formula; symmetry; functional; real part of the dielectric constant at a wavelength of 633 nm; imaginary part of the dielectric function at 633 nm
Sc4Pt2CuAu intermetallic; R-3m; r2SCAN meta-GGA; -4.4; 5.6
Ni5Cu6Zn; Cmmm; r2SCAN meta-GGA; -9.7; 18
Nb5W4Mn; P4/mmm; r2SCAN meta-GGA; -4.2; 22
SrIr2Ga3 intermetallic; Cmcm; r2SCAN meta-GGA; -6.7; 12
NbCu2Zn; P4/mmm; r2SCAN meta-GGA; -5.2; 11
yttrium platinum germanide Y3PtGe3; C2/m; r2SCAN meta-GGA; 6.0; 14
Ba2RhPt intermetallic; Amm2; r2SCAN meta-GGA; 5.3; 14
Cs2Se3S2; C2/m; r2SCAN+rVV10; 7.3; 3.2
Zr2Pt9Al intermetallic; P4/mmm; r2SCAN meta-GGA; 14; 34
Ca2Pd3AuAl4; P-4m2; r2SCAN meta-GGA; -13; 9.8
La2Ir4Ge3Sb; P-4m2; r2SCAN meta-GGA; 2.2; 15
lanthanum sulfide LaS; P63/mmc; r2SCAN+rVV10; -3.5; 8.8
LiPd2Sn; Fm-3m; r2SCAN meta-GGA; -7.4; 4.2
Y3Pd2CuAl3 intermetallic; P-62m; r2SCAN meta-GGA; -2.5; 18
B2 MgAg; Pm-3m; r2SCAN meta-GGA; -8.5; 18
lanthanum nickel silicide LaNiSi3; I4mm; r2SCAN meta-GGA; 2.7; 27
SrZn2GaSn intermetallic; I4mm; r2SCAN meta-GGA; 5.8; 22
Sr2PtAu2; C2/m; r2SCAN meta-GGA; 3.6; 11
Ba3Cu11 intermetallic; Immm; r2SCAN meta-GGA; -6.3; 13
SrAgZn2Ge; Imm2; r2SCAN meta-GGA; 0.60; 17
hafnium tantalum carbide Hf2TaC3; Pnma; r2SCAN meta-GGA; 4.4; 5.8
Sc2NiCu intermetallic; Fm-3m; r2SCAN meta-GGA; -0.17; 7.4
MoRu2Zn; P4/mmm; r2SCAN meta-GGA; 15; 34
V5Cr4Ir intermetallic; P4/mmm; r2SCAN meta-GGA; 15; 31